First-principles data

AuIrLa3 (Cmcm) / r2SCAN / unscreened Drude ħω_p: 2.79 eV / smallest eigenvalue of the unscreened plasma frequency tensor: 2.49 eV / ħω of the lowest plasmon: 11.13 eV / localized surface plasmon resonance quality factor −ε1/ε2 at 633 nm: 0.63 / percentage of solar radiation absorbed by an opaque slab: 41 % / VLT (10 nm film): 43 %